Simulation summary

Compound & Space group & System & Method & Remark & Result \\
\hline
BaCo2GeP & I4mm & - & r²SCAN+rVV10 & - & volume 18 Å³/atom \\
Ni2V2O7 & P2_1/c & at 300 kelvin & r²SCAN+U & - & lattice thermal conductivity within one 100 nm grain (a) 4.6 W/(m K); lattice thermal conductivity within one 100 nm grain (b) 5.0 W/(m K); lattice thermal conductivity within one 100 nm grain (c) 4.6 W/(m K) \\
Sc2HfIr3Ge3 & Amm2 & - & r²SCAN & - & shear modulus 96.4 GPa; Young's modulus 247 GPa; Poisson ratio 0.28; density 12 g/cm³; hydrostatic bulk modulus 187 GPa; universal anisotropy index 0.03 \\
amorphous Se53S24Ge23 & - & - & r²SCAN with HSE06's shift & a learned potential made the glass; this method failed a lab check: Tauc gap, between like materials & theoretical Tauc gap 1.83 eV \\
Cs2Na2HfSe3S & P1 & - & PET-OMAD-S (machine-learned potential) & - & lowest optical phonon at the zone centre (negative if imaginary) 26.33 cm⁻¹ \\
Sr2CaNbO6 & C2/m & - & r²SCAN & - & log moment slope with log volume 0.30; hydrostatic bulk modulus 111 GPa \\
InSbO4 & Cmmm & - & HSE06+D3 & - & volume 12 Å³/atom \\
Cu3ZnNi4O12 & Im-3 & - & r²SCAN+U & - & energy of formation -0.8 eV/atom \\
K3WF8 & Cmc2_1 & - & r²SCAN+U & - & field gradient Vzz (W) 41.7 ×10²¹ V/m²; field gradient's asymmetry (W) 0.00 \\
Y3Pd2In4 & P-6 & - & r²SCAN & - & bulk modulus 84 GPa \\
Sr2FeNbO6 & Fm-3m & - & r²SCAN+U & - & distance to the next valence band of its spin 0.00 eV \\
Cs2BaSn2Se4 & C2/m & - & r²SCAN+rVV10 & - & energy above hull 30 meV/atom; cohesive energy 3.66 eV/atom; density 4.95 g/cm³; formation energy with spin-orbit coupling -1.265 eV/atom \\